r2SCAN meta-GGA run on Sc₂GeN (space group P6₃/mmc), interstitial H atom (Hᵢ) finished: change of the cell's net moment with one H atom added = 0.00 μB